Simulation summary

GdAl3B4O12 (R32, #155) / r²SCAN / number of electrons in occupied 2p states per B atom 1.0 / band center ε_2p − E_VBM of occupied B states -4.74 eV / number of electrons in occupied 2p states per O atom 5.0 / band center ε_2p − E_VBM of occupied O states -2.99 eV
Mn3O13P3 (P2_1/m, #11) / r2SCAN+U / number of electrons in occupied 3d states per Mn atom 4.8 / E_F-referenced center of mass of the occupied Mn 3d partial DOS -4.34 eV / number of electrons in occupied 3p states per P atom 1.0 / E_F-referenced center of mass of the occupied P 3p partial DOS -5.66 eV / number of electrons in occupied 2p states per O atom 5.0 / E_F-referenced center of mass of the occupied O 2p partial DOS -3.56 eV
GaPd9Ta2 (P4/mmm, #123) / r²SCAN / number of electrons in occupied 5d states per Ta atom 3.6 / E_F-referenced center of mass of the occupied Ta 5d partial DOS -4.09 eV / number of electrons in occupied 4d states per Pd atom 9.2 / E_F-referenced center of mass of the occupied Pd 4d partial DOS -4.01 eV / number of electrons in occupied 4s states per Ga atom 1.3 / E_F-referenced center of mass of the occupied Ga 4s partial DOS -6.89 eV
Na2CsBS3 (Pmmn, #59) / r2SCAN+rVV10 / number of electrons in occupied 5p states per Cs atom 6.0 / band center ε_5p − E_VBM of occupied Cs states -8.17 eV / number of electrons in occupied 2p states per B atom 2.3 / number of electrons in occupied 3p states per S atom 4.9 / band center ε_3p − E_VBM of occupied S states -2.09 eV